compound; symmetry; functional; result
Sc2AlGa3N6; C2/m; LDA; unit cell volume (Z = 2) 230.4 Å³
Ag2Te; Cmce; PET-OMAD-S (machine-learned potential); "cell volume V 274.1 Å³; number of atoms in the cell 12; volume per atom 22.84 Å³"
LiO3 (lithium ozonide); Imm2, No. 44; r²SCAN; "volume of the conventional unit cell (Z = 2) 74.53 Å³; volume per atom 9.316 Å³"
NaCaVO4; Cmcm; r²SCAN; "cell volume V 387.5 Å³; number of atoms in the cell 28"
Nd3TmO6; P3m1, No. 156; r²SCAN; "unit cell volume 147.9 Å³; number of formula units Z 1"
cubic diamond (carbon); -; HSEsol; "cell volume 44.16 Å³; number of atoms in the cell 8"
AmBr2F; Cm, No. 8; r²SCAN+rVV10; "conventional cell volume 202.2 Å³; number of atoms in the cell 8"
MgW2Si2; P4/mbm, No. 127; BLYP; "unit-cell volume 154.0 Å³; number of formula units Z 2; volume per atom 15.40 Å³"